Simulation summary

Within N12-SX, tetragonal LiCuBi$_2$O$_2$S$_2$ (P-4m2) is found to have an onset of strong absorption (10 per μm) of 3.052 eV, a reflectance at 589 nm of 27.33 %, a refractive index at 589 nm of 3.186, an extinction coefficient at 589 nm of 0.122, a refractive index at 193 nm of 2.600 and an extinction coefficient at 193 nm of 1.850.
trigonal Ag$_2$InGaO$_4$ (P-3m1) was studied in DFT (r2SCAN), where its onset of strong absorption (10 per μm) equals 3.424 eV, its reflectance at 589 nm equals 17.67 %, its refractive index at 589 nm equals 2.450, its extinction coefficient at 589 nm equals 0.006, its refractive index at 193 nm equals 1.303 and its extinction coefficient at 193 nm equals 0.823.
hexagonal AsF$_3$ (P6$_3$/mmc) was studied in DFT (r2SCAN), where its onset of strong absorption (10 per μm) equals 4.020 eV, its reflectance at 589 nm equals 15.39 %, its refractive index at 589 nm equals 2.291, its extinction coefficient at 589 nm equals 0.000, its refractive index at 193 nm equals 2.424 and its extinction coefficient at 193 nm equals 0.995.
Within DFT (r2SCAN), Lu2O3 (Cmcm) is found to have an onset of strong absorption (10 per μm) of 4.376 eV, a reflectance at 589 nm of 13.43 %, a refractive index at 589 nm of 2.157, an extinction coefficient at 589 nm of 0.000, a refractive index at 193 nm of 2.599 and an extinction coefficient at 193 nm of 0.438. In the lab, Lu2O3 (Ia-3) shows a refractive index of 1.9349 (at 589 nm).
Within DFT (PBEsol), monoclinic ordered Sc$_2$Te$_{0.5}$Se$_{2.5}$ (C2) is found to have an onset of strong absorption (10 per μm) of 1.379 eV, a reflectance at 589 nm of 41.00 %, a refractive index at 589 nm of 3.853, an extinction coefficient at 589 nm of 1.603, a refractive index at 193 nm of 1.570 and an extinction coefficient at 193 nm of 1.597.
scheelite-type SrZnF$_4$ (+1.5% biaxial strain in the (100) plane, other dimensions held) was studied in hybrid DFT (HSE06), where its onset of strong absorption (10 per μm) equals 8.315 eV, its reflectance at 589 nm equals 3.095 %, its refractive index at 589 nm equals 1.427, its extinction coefficient at 589 nm equals 0.000, its refractive index at 193 nm equals 1.516 and its extinction coefficient at 193 nm equals 0.000. Experimentally, unstrained SrZnF4 (I41/a) has a refractive index of 1.455 (at 589 nm).
Within SCAN0, SrHfSe3 (Amm2) is found to have an onset of strong absorption (10 per μm) of 2.853 eV, a reflectance at 589 nm of 24.39 %, a refractive index at 589 nm of 2.952, an extinction coefficient at 589 nm of 0.000, a refractive index at 193 nm of 2.146 and an extinction coefficient at 193 nm of 1.540.
orthorhombic B$_6$NP$_5$ (Pmm2) (-1.5% biaxial strain in the (001) plane) was studied in DD-RSH-CAM, where its onset of strong absorption (10 per μm) equals 4.211 eV, its reflectance at 589 nm equals 24.63 %, its refractive index at 589 nm equals 2.970, its extinction coefficient at 589 nm equals 0.003, its refractive index at 193 nm equals 4.455 and its extinction coefficient at 193 nm equals 1.710.
Within RS-DDH, ZnGa2S2TeSe (P1) (+0.8% uniaxial strain along [001]) is found to have an onset of strong absorption (10 per μm) of 3.162 eV, a reflectance at 589 nm of 22.32 %, a refractive index at 589 nm of 2.791, an extinction coefficient at 589 nm of 0.000, a refractive index at 193 nm of 2.459 and an extinction coefficient at 193 nm of 2.104.
monoclinic HI$_3$ (P2$_1$/m) was studied in HSE06+D3(BJ), where its onset of strong absorption (10 per μm) equals 2.386 eV, its reflectance at 589 nm equals 21.81 %, its refractive index at 589 nm equals 2.722, its extinction coefficient at 589 nm equals 0.266, its refractive index at 193 nm equals 1.917 and its extinction coefficient at 193 nm equals 0.541.
trigonal ZnO (P3m1) was studied in DD-RSH-CAM, where its onset of strong absorption (10 per μm) equals 3.419 eV, its reflectance at 589 nm equals 9.719 %, its refractive index at 589 nm equals 1.906, its extinction coefficient at 589 nm equals 0.000, its refractive index at 193 nm equals 1.846 and its extinction coefficient at 193 nm equals 0.329. Measurements on ZnO (P63mc) find a refractive index of 2.01 (approximate).